Calculated properties

Crystal & Symmetry & Functional & Conventional cell volume (Z = 2) [Å³] \\
\hline
Mg2MnTi2S6 & C2/m & r2SCAN & 398.4 \\